Task: estimate the r2SCAN+SOC result for rhombohedral AgScSeS [R3m, no. 160].
Answer: undoped Seebeck coefficient with scattering by density of states (900 K) 575 μV/K

Task: estimate the an optimally tuned hybrid (PBE-based) result for orthorhombic Hf3O3N2 [Cmc21, no. 36].
Answer: tuned share of exact exchange at short range 21.1 % and spread of the Wannier function that it's tuned on 1.71 Å²

Task: estimate the r2SCAN+rVV10 result for P3121 Te(10-10) on P42/mnm SnO2(101).
Answer: work of separation 0.48 J/m², shortest distance across 2.14 Å and interface dipole -1.07 eV

Task: estimate the r2SCAN result for monoclinic ZnZr2F11 [C2/c, no. 15].
Answer: electrons per atom (filled shells, Zn 3d) 9.9, band centre from the valence band top (filled shells, Zn 3d) -2.13 eV, electrons per atom (filled shells, Zr 4d) 1.4, band centre from the valence band top (filled shells, Zr 4d) -3.38 eV, electrons per atom (filled shells, F 2p) 5.5 and band centre from the valence band top (filled shells, F 2p) -2.22 eV